formula  space group  functional  result
cubic YB12(110)/rhombohedral NaInS2(10-14) junction  -  r²SCAN+rVV10  shortest distance across 1.95 Å; interface dipole 0.21 eV
orthorhombic Sn2Na2KCl7  Imm2, orthorhombic  r²SCAN+rVV10  hole mass (along a) 0.26 m_e; hole mass (along c) 0.33 m_e
orthorhombic Sn2PdSr  Cmcm, orthorhombic  r2SCAN meta-GGA  quadrupole coupling size (Pd) 49.1 MHz; highest NQR line (Pd) 14.3 MHz; field gradient Vzz (Sn) 11.4 ×10²¹ V/m²; field gradient's asymmetry (Sn) 0.37
tetragonal Sn3Au4AgCa2  P-4m2, tetragonal  r2SCAN meta-GGA  interband ε2 (3 eV) 9.5; interband ε2 (5 eV) 5.5
MnFeRhGa  P-4m2  r2SCAN meta-GGA  magnetic moment 0.6 μB/atom
C6H16Cu2F4N2O6P2  P21/c  r²SCAN+rVV10 shifted to the HSE06 gap  refractive index at long wavelengths 1.53; electronic permittivity 2.33; refractive index at 589 nm 1.54; birefringence at long wavelengths 0.028; birefringence at 589 nm 0.032; Abbe number 73
rhombohedral C19H9F6O3P  R-3c, rhombohedral  r²SCAN+rVV10  formation energy -0.6 eV/atom
triclinic Fe2Zr13  P-1, triclinic  r2SCAN meta-GGA  elastic constant (C24) -1.9 GPa; elastic constant (C25) 3.6 GPa; elastic constant (C26) 2.8 GPa; elastic constant (C34) 2.3 GPa; elastic constant (C35) -1.4 GPa; elastic constant (C36) 3.9 GPa